C10H2F4O2S in P-1; GAM (remark: doubtful: it includes the strain energy of another functional's geometry); enthalpy of formation -0.5 eV/atom
AgCuCdSiSe4 in I-4, at 300 K; r2SCAN; third-order force as a percentage of the second-order force for classical thermal displacements 22; 100 × τ_4ph⁻¹/τ_total⁻¹ for heat-carrying modes 24; Wigner coherence term as a percentage of total κ_L 10
monoclinic Sr2N2F in C2/c; r2SCAN; 44 component of the elastic stiffness tensor in Voigt notation 30.8 GPa; 55 component of the elastic stiffness tensor in Voigt notation 34.1 GPa; 66 component of the elastic stiffness tensor in Voigt notation 24.3 GPa; 15 component of the elastic stiffness tensor in Voigt notation 3.8 GPa; 25 component of the elastic stiffness tensor in Voigt notation 1.4 GPa; 35 component of the elastic stiffness tensor in Voigt notation 12.3 GPa
BaCu2RhF8 in C2/m; r2SCAN+U; F 2p PDOS per atom integrated over occupied states 5.6; occupied F 2p band center relative to the Fermi level -5.50 eV
Nb2Cr4Al3C3 in C2/c; r2SCAN; total magnetic moment per atom 0.0 μ_B/atom
monoclinic Cu7Al3 in C2/m; r2SCAN; CIE L* 78; color coordinate a* 0.00; CIELAB b* -2; metric chroma C*_ab 2
tetragonal Ta3S2 in I4/mmm; LDA; lowest zone-center optical phonon frequency (negative if imaginary) 75.96 cm-1
monoclinic SnSeS4 in P2/m; BEEF-vdW; V/N 25 Å³/atom
tetragonal ordered Ga0.5Al0.5Sb in I-42d; r2SCAN; NLO coefficient d_powder 116 pm/V; d_max for E(2ω) ∥ E(ω) 159 pm/V; Miller's rule coefficient Δ 0.083 pm/V
fcc nickel; r2SCAN; Ni root mean square displacement (1D RMSD) at 298 K 0.063 Å
orthorhombic ScPdCu in Cmcm; PBEsol; lowest zone-center optical phonon frequency (negative if imaginary) 77.20 cm-1; electron-phonon coupling strength λ 0.302; electronic mean free path ℓ at 300 K 7.462 nm
Tl(0001)/Y2Si2O7(110) (thortveitite type) stack; r2SCAN+rVV10; interface spacing 2.64 Å
orthorhombic Ba2CrSe4 in Pnma; r2SCAN+rVV10; electron effective mass along [010] 0.80 m0; m_e*[100] 2.3 m0; effective mass of electrons along the crystallographic c axis 4.2 m0
α-iron disilicide, +1% [001] uniaxial strain; HSE06; lowest zone-center optical phonon frequency (negative if imaginary) 230.4 cm-1
monoclinic CrVS3 in P21/m; r2SCAN; minimum V–S interatomic distance 2.28 Å; minimum Cr–S interatomic distance 2.37 Å
orthorhombic NaOH·H2O in Pbca; r2SCAN+rVV10; hole density-of-states effective mass 14 m0; valence-band effective DOS at 300 K 1.4e+21 cm^-3; E(VB) − E(VB−1) 0.00 eV